Within HSE06 hybrid DFT, As16S17 (No. 3) is found to have a total spin moment of 0.00 μB/formula unit.